Simulation summary

Crystal & Space group & Theory & Result \\
\hline
Ba2InAsO & P21/m & r2SCAN+rVV10 & shear modulus 21.7 GPa; Young's modulus 56.1 GPa; Poisson ratio 0.29; density 5.57 g/cm³; hydrostatic bulk modulus 44.4 GPa; universal anisotropy index 0.61 \\
VK$_{2}$S$_{2}$F & P$\bar{3}$m1 & r2SCAN+rVV10 & shear modulus 30 GPa; Young's modulus 75 GPa \\
Pd$_{4}$BaSi$_{2}$ & P4$_{2}$/mnm & r²SCAN & shear modulus 38.5 GPa; Young's modulus 104 GPa; Poisson ratio 0.35; density 8.23 g/cm³; hydrostatic bulk modulus 112 GPa; universal anisotropy index 1.5 \\
AuY$_{2}$Si$_{2}$ & C2/m & r²SCAN & shear modulus 58.6 GPa; Young's modulus 147 GPa; Poisson ratio 0.26; density 6.97 g/cm³; hydrostatic bulk modulus 98.9 GPa; universal anisotropy index 0.26 \\
FeCrZr & Amm2 & r²SCAN & shear modulus 58.8 GPa; Young's modulus 148 GPa; Poisson ratio 0.26; density 7.01 g/cm³; hydrostatic bulk modulus 103 GPa; universal anisotropy index 0.09 \\
TaTiO$_{4}$ & Cmmm & r²SCAN & shear modulus 96 GPa; Young's modulus 250 GPa \\
PdS$_{2}$ & P2$_{1}$/c & r2SCAN+rVV10 & shear modulus 24 GPa; Young's modulus 63 GPa \\
ZnHg$_{3}$S$_{4}$ & P$\bar{4}$3m & r2SCAN+rVV10 & shear modulus 17 GPa; Young's modulus 47 GPa \\
Mo$_{3}$Ti$_{3}$B$_{4}$ & Amm2 & r²SCAN & shear modulus 193 GPa; Young's modulus 462 GPa \\
Be$_{2}$Nb$_{4}$C$_{5}$ & P$\bar{3}$m1 & r²SCAN & shear modulus 220 GPa; Young's modulus 525 GPa \\
Pd$_{4}$Mg$_{8}$Y & I4/mmm & r²SCAN & shear modulus 32.0 GPa; Young's modulus 83.9 GPa; Poisson ratio 0.31; density 4.79 g/cm³; hydrostatic bulk modulus 74.2 GPa; universal anisotropy index 1.2 \\
LaPd2PtB & P4mm & r²SCAN & shear modulus 48 GPa; Young's modulus 129 GPa \\
Sc$_{3}$YO$_{6}$ & Ia$\bar{3}$ & r²SCAN & shear modulus 79.5 GPa; Young's modulus 207 GPa; Poisson ratio 0.30; density 4.21 g/cm³; hydrostatic bulk modulus 175 GPa; universal anisotropy index 0.04 \\
PdTa$_{2}$ & Fmmm & r²SCAN & shear modulus 65 GPa; Young's modulus 176 GPa \\
Cr$_{2}$PbRb$_{2}$O$_{8}$ & R$\bar{3}$m & r²SCAN & shear modulus 17.9 GPa; Young's modulus 47.3 GPa; Poisson ratio 0.32; density 4.85 g/cm³; hydrostatic bulk modulus 43.1 GPa; universal anisotropy index 0.16 \\
ZnIrCa & Imma & r²SCAN & shear modulus 44.6 GPa; Young's modulus 118 GPa; Poisson ratio 0.32; density 9.24 g/cm³; hydrostatic bulk modulus 111 GPa; universal anisotropy index 0.52 \\
Ga$_{5}$Eu$_{3}$ & Cmcm & r²SCAN & shear modulus 36.7 GPa; Young's modulus 88.8 GPa; Poisson ratio 0.21; density 7.18 g/cm³; hydrostatic bulk modulus 51.1 GPa; universal anisotropy index 0.26 \\
FeHf$_{4}$P & P4/mcc & r²SCAN & shear modulus 56.8 GPa; Young's modulus 150 GPa; Poisson ratio 0.32; density 12.3 g/cm³; hydrostatic bulk modulus 137 GPa; universal anisotropy index 0.10 \\
Ba6AuZn5 & Cmmm & r²SCAN & shear modulus 14.7 GPa; Young's modulus 36.9 GPa; Poisson ratio 0.25; density 5.57 g/cm³; hydrostatic bulk modulus 24.8 GPa; universal anisotropy index 0.08 \\
IrRhZr$_{2}$ & Cmcm & r²SCAN & shear modulus 62.9 GPa; Young's modulus 169 GPa; Poisson ratio 0.35; density 10.9 g/cm³; hydrostatic bulk modulus 185 GPa; universal anisotropy index 0.48 \\
IrAgIn4 & I4/mcm & r²SCAN & shear modulus 21.7 GPa; Young's modulus 60.2 GPa; Poisson ratio 0.39; density 9.91 g/cm³; hydrostatic bulk modulus 87.2 GPa; universal anisotropy index 0.26 \\
CuLaTeSe & P2$_{1}$/c & r2SCAN+rVV10 & shear modulus 32.0 GPa; Young's modulus 81.9 GPa; Poisson ratio 0.28; density 6.86 g/cm³; hydrostatic bulk modulus 60.8 GPa; universal anisotropy index 0.39 \\
InCuBaF$_{7}$ & C2/c & r²SCAN & shear modulus 26.1 GPa; Young's modulus 67.3 GPa; Poisson ratio 0.29; density 5.23 g/cm³; hydrostatic bulk modulus 44.5 GPa; universal anisotropy index 1.3 \\
IrRh$_{5}$Fe$_{2}$ & I4/mmm & r²SCAN & shear modulus 131 GPa; Young's modulus 336 GPa; Poisson ratio 0.28; density 12.6 g/cm³; hydrostatic bulk modulus 255 GPa; universal anisotropy index 0.64 \\